First-principles data

compound & symmetry & case & functional & result \\
\hline
ZrTaB4 & P6/mmm & 2 + 2 superlattice & GAM & N(E) within ~0.4 eV of E$_F$ 0.170 states/eV per atom \\
Cu$_4$Al$_3$ & #160 & Zn atom occupying an Al lattice site (Zn$_{\mathrm{Al}}$) (site 3 of 3), 16.7% Zn & LDA & N(E) within ~0.4 eV of E$_F$ 0.280 states/eV per atom \\
NiIn$_5$ & #51 & - & WC & N(E) within ~0.4 eV of E$_F$ 0.417 states/eV per atom \\
Ti$_3$W$_3$Al$_2$C$_4$ & #156 & -0.8% uniaxial strain along [0001] & r²SCAN & N(E) within ~0.4 eV of E$_F$ 0.366 states/eV per atom; strain-induced change in total energy 0.805 meV per atom; uniaxial tensile stress (negative in compression) -2.581 GPa \\
CaNb2Ir2 & I4/mmm & Pd substituting for Ir, 1 in 10 & PBEsol & N(E) within ~0.4 eV of E$_F$ 0.569 states/eV per atom \\
YbCo$_2$Ge$_2$ & #139 & - & SCAN & N(E) within ~0.4 eV of E$_F$ 0.422 states/eV per atom \\
ZrMo2SnSe8 & P2/m & at 4 GPa & r²SCAN & N(E) within ~0.4 eV of E$_F$ 0.363 states/eV per atom \\
Ta$_2$AlC MAX phase & - & Au atom occupying an Al lattice site (Au$_{\mathrm{Al}}$), 1 in 8 & AM05 & N(E) within ~0.4 eV of E$_F$ 0.358 states/eV per atom \\
Fe$_{12}$NiPd$_3$ & #221 & - & revTPSS & N(E) within ~0.4 eV of E$_F$ 0.933 states/eV per atom; spin polarisation in the vicinity of the Fermi level -66.49 %; max. atomic spin moment m$_s$ 2.895 Bohr magnetons \\
Ti$_2$NbMn$_3$ & #123 & neutral Nb-on-Mn antisite defect (Nb$_{\mathrm{Mn}}$) (next to 8 Ti), 24-atom cell & HSE06 & N(E) within ~0.4 eV of E$_F$ 0.460 states/eV per atom; spin polarisation in the vicinity of the Fermi level -25.06 %; net spin magnetic moment per cell 8.373 Bohr magnetons; max. atomic spin moment m$_s$ 3.723 Bohr magnetons \\
Pt$_{10}$PbSi & #47 & - & HISS & N(E) within ~0.4 eV of E$_F$ 0.492 states/eV per atom \\
TaPt$_2$Al$_2$Ge & #139 & - & LDA & N(E) within ~0.4 eV of E$_F$ 0.424 states/eV per atom \\